First-principles data

Ca2InN in Cmcm, wavelength: 633, thickness: 10 / r2SCAN+rVV10 / minimum plasma energy over polarizations: 0.55 eV / second-highest principal plasma energy divided by the highest: 0.69 / reflectivity at 633 nm: 47 % / Q_LSP (−ε′/ε″) at 633 nm: 0.00 / color coordinate L*: 72 / color coordinate a*: 3